Within r2SCAN+rVV10, C17H20N2 [P2_1, monoclinic] is found to have a ΔE_hull of 149 meV/atom, a cohesive energy of the solid of 4.85 eV/atom and a mass density of 1.25 g/cm3.
AgCuInF6 [C2/c, monoclinic] was studied in r2SCAN, where its ΔE_hull equals 49 meV/atom, its cohesive energy of the solid equals 3.68 eV/atom and its mass density equals 5.03 g/cm3.
Within r2SCAN, EuSb2O4Cl [P4/mmm] is found to have a ΔE_hull of 33 meV/atom, a cohesive energy of the solid of 4.47 eV/atom, a mass density of 6.43 g/cm3 and a formation energy E_f calculated with spin–orbit coupling (SOC) of -1.976 eV/atom.
scandium oxide fluoride [Pnma, orthorhombic] was studied in r2SCAN, where its ΔE_hull equals 38 meV/atom, its cohesive energy of the solid equals 6.62 eV/atom and its mass density equals 3.98 g/cm3.
perovskite SrUO3 was studied in r2SCAN+U, where its ΔE_hull equals 23 meV/atom and its mass density equals 7.69 g/cm3. In experiments on SrUO3 (Pnma), the density is 7.78 g/cm³ (perovskite, from unit-cell volume).
KCmO2 [R-3m, rhombohedral] was studied in r2SCAN, where its ΔE_hull equals 0.0 meV/atom, its cohesive energy of the solid equals 5.35 eV/atom, its mass density equals 7.64 g/cm3, its total magnetization equals 0.00 μB per formula unit and its formation energy E_f calculated with spin–orbit coupling (SOC) equals -2.754 eV/atom.
Ba2CuMnAl2F14 [C2/c, monoclinic] was studied in r2SCAN+U, where its ΔE_hull equals 0.0 meV/atom and its mass density equals 4.67 g/cm3.
Within r2SCAN+rVV10, CsTlOsO4 [I-4, tetragonal] is found to have a ΔE_hull of 139 meV/atom, a cohesive energy of the solid of 4.48 eV/atom, a mass density of 5.60 g/cm3 and a formation energy E_f calculated with spin–orbit coupling (SOC) of -1.150 eV/atom.
Within r2SCAN, KCrZrS4 [Pm, monoclinic] is found to have a ΔE_hull of 0.0 meV/atom, a cohesive energy of the solid of 4.66 eV/atom and a mass density of 3.02 g/cm3.
BiInSe3 [Cmc2_1, orthorhombic] was studied in r2SCAN+rVV10, where its ΔE_hull equals 24 meV/atom, its cohesive energy of the solid equals 3.19 eV/atom, its mass density equals 6.64 g/cm3 and its formation energy E_f calculated with spin–orbit coupling (SOC) equals -0.479 eV/atom.
BaCu2(PO4)2·H2O [P2_12_12_1, orthorhombic] was studied in r2SCAN+U, where its ΔE_hull equals 0.0 meV/atom and its mass density equals 4.27 g/cm3.
Within r2SCAN+rVV10, CsAcMnSe3 [Cmcm] is found to have a ΔE_hull of 44 meV/atom, a cohesive energy of the solid of 4.40 eV/atom, a mass density of 5.22 g/cm3 and a formation energy E_f calculated with spin–orbit coupling (SOC) of -1.700 eV/atom.